Simulation summary

Calculations on Sb2Al2NAs3 in P-4m2 with LDA yield a cell volume (Z = 1) of 187.2 Å³.

With r2SCAN+rVV10, we obtain for LiMg2Bi2 in C2/m a cell volume (10 atoms) of 269.7 Å³.

Calculations on Ca2PdAs in P21/m with r²SCAN yield a cell volume (Z = 2) of 191.6 Å³.

Calculations on TaNiCu2 in P4/mmm with PET-OMat-S (machine-learned potential) yield a cell volume (Z = 1) of 52.53 Å³.

Calculations on MoIr2Al in P4/mmm with r²SCAN yield a cell volume of 56.54 Å³ and a number of formula units Z of 1.

With HSE, we obtain for Ag$_2$SiTe$_3$ in C2/c a cell volume (Z = 4) of 769.1 Å³.

With HISS, we obtain for Ti$_5$Ir in C2/m a cell volume of 193.6 Å³ and a number of atoms in the cell of 12.

Calculations on SnHgSeTe in I$\bar{4}$m2 with GGA-PBEsol yield a cell volume (16 atoms) of 427.4 Å³ and a volume per atom of 26.71 Å³.

Calculations on CsRbSbF$_5$ in Amm2 with r²SCAN yield a cell volume (32 atoms) of 646.8 Å³.

Calculations on InAlPSb in R3m with r²SCAN yield a cell volume (hexagonal axes) of 658.5 Å³ and a number of formula units Z of 6.

With r²SCAN, we obtain for K$_2$Pt$_4$B in I4/mmm a cell volume (Z = 2) of 323.5 Å³.

With BLYP, we obtain for Hf$_4$CO in P2/m a cell volume of 98.95 Å³, a number of atoms in the cell of 6 and a volume per atom of 16.49 Å³.

With r²SCAN, we obtain for TaMn2Al5 in I4/mmm a cell volume of 232.2 Å³ and a number of formula units Z of 2.

With PET-OMat-S (machine-learned potential), we obtain for KAgAu2Se2 in C2/m a cell volume (12 atoms) of 371.9 Å³.

Calculations on Cu$_3$ZnBeO$_5$ in Cm with r2SCAN+U yield a cell volume (20 atoms) of 199.4 Å³.

With AM05, we obtain for PbWO$_5$ in Cm a cell volume (Z = 2) of 217.1 Å³.